Calculations on ordered KTa0.5Nb0.5O3 (space group P4mm) with DFT (r2SCAN) yield a cohesive energy with spin-orbit coupling of 6.11 eV/atom.

With DFT (r2SCAN), we obtain for ZrTiFe2Ir2Al2 (space group P-4m2) a cohesive energy with spin-orbit coupling of 5.62 eV/atom.

With DFT (r2SCAN), we obtain for Na6Hf2O7 (space group P-1) a cohesive energy with spin-orbit coupling of 5.10 eV/atom.